Simulation summary

r2SCAN run on CaIrO3 (Pnma), (301) surface finished: γ_surf = 1.5 J m-2
r2SCAN run on orthorhombic LuWB4(041) surface (Pbam) finished: γ_surf = 2.5 J m-2
r2SCAN run on La2Co2O3Te2 (I4/mmm), (103) surface finished: γ_surf = 0.6 J m-2
r2SCAN run on tetragonal Ag16Mg7ZnGe8O32(112) surface (I-4) finished: γ_surf = 0.9 J m-2
r2SCAN run on cubic LiPtZn3(111) surface (P2_13) finished: γ_surf = 1.0 J m-2
r2SCAN run on orthorhombic Zr3Cr2Ga6(001) surface (Pmmn), top layer 2 Ga, then 2 Zr, 2 Ga and Zr finished: γ_surf = 1.7 J m-2
r2SCAN run on cubic BaSrHfNbO6(110) surface (F-43m) finished: γ_surf = 1.4 J m-2
r2SCAN+rVV10 run on tetragonal CuCd2InS4(111) surface (I-42m) (remark: may be polar) finished: γ_surf = 0.8 J m-2
r2SCAN run on triclinic TaMo3O8(01-1) surface (P1) finished: γ_surf = 1.6 J m-2
r2SCAN run on orthorhombic PtCdIn2(021) surface (Cmcm) finished: γ_surf = 0.7 J m-2
r2SCAN+rVV10 run on Ge5As2Te8 (P-3m1), (0001) surface, ending in Te over As finished: γ_surf = 0.2 J m-2
r2SCAN+rVV10 run on rhombohedral Mg3N6Te2(01-15) surface (R-3) finished: γ_surf = 1.0 J m-2
r2SCAN run on KPr(SO4)2 (P-1), (011) surface, ending in K over O finished: γ_surf = 0.3 J m-2
r2SCAN run on orthorhombic Ba2CaPd3O6(001) surface (Fmmm), top layer half a layer of Ba, then 2 O finished: γ_surf = 1.1 J m-2
r2SCAN run on tetragonal KLaTe4(101) surface (P4/nbm) finished: γ_surf = 0.4 J m-2
r2SCAN+rVV10 run on tetragonal Pb2InI5(213) surface (I4/mcm) finished: γ_surf = 0.2 J m-2
r2SCAN run on tetragonal Ti2Cu2GeSi(001) surface (I4mm) finished: γ_surf = 1.7 J m-2
r2SCAN run on WBe12 (I4/mmm), (001) surface finished: γ_surf = 2.6 J m-2
HSE06 run on orthorhombic ZrNiGe(010) surface (Pnma), 5.8 Å thick (remark: doubtful: it includes the strain energy of another functional's geometry) finished: γ_surf = 2.3 J m-2
r2SCAN run on orthorhombic Hf2ZnN(150) surface (Cmcm) finished: γ_surf = 1.8 J m-2
r2SCAN+rVV10 run on monoclinic InAl5Sb6(11-3) surface (Cm) finished: γ_surf = 0.7 J m-2
r2SCAN run on monoclinic CdZnAs4(210) surface (P2_1/c) finished: γ_surf = 0.5 J m-2
r2SCAN run on orthorhombic CaNi2O3(O2) (Pmmn), (001) surface plane, top layer 2 O, then Ca and O finished: γ_surf = 1.0 J m-2
r2SCAN run on tetragonal MgZrRh2(001) surface (P4/mmm) finished: γ_surf = 1.6 J m-2
r2SCAN run on triclinic Hf7N8(1-20) surface (P-1) finished: γ_surf = 1.6 J m-2
r2SCAN+rVV10 run on tetragonal Ag2HgSnTe4(105) surface (I-42m) finished: γ_surf = 0.4 J m-2
r2SCAN+rVV10 run on TlErS2 (R-3m), (10-110) surface, ending in S over TlEr finished: γ_surf = 0.6 J m-2
r2SCAN run on rhombohedral HoBO3(10-17) surface (R-3c) (remark: perhaps lowered by a distortion) finished: γ_surf = 1.1 J m-2
r2SCAN run on tetragonal Cu4SiP8(100) surface (I4_1/a), top layer P, then Cu finished: γ_surf = 0.8 J m-2
r2SCAN run on trigonal CaZn2N2(20-21) surface (P-3m1) finished: γ_surf = 1.1 J m-2
r2SCAN run on monoclinic Co2Pt(100) surface (C2/m), top layer CoPt, then 2 Co finished: γ_surf = 2.2 J m-2
HSE06 run on Au (Fm-3m), (11-20) surface, 10.3 Å film (remark: doubtful: it includes the strain energy of another functional's geometry) finished: γ_surf = 1.0 J m-2; vs lab value: Au (Fm-3m): mean surface energy = 1.41 J/m² (at melting point, in vacuum, zero creep)